First-principles data

According to MS-B86bl, cubic perovskite BaNbO3 (space group Pm-3m) has a conventional cell volume (5 atoms) of 69.65 Å³.
According to DFT (r2SCAN), Ba2LuBiO6 (space group R-3) has a conventional cell volume (hexagonal axes, 30 atoms) of 465.0 Å³.